First-principles data

At the r²SCAN level, SrTaSb$_{2}$ in No. 166 shows a volume of the unit cell (hexagonal axes, 12 atoms) of 337.7 Å³.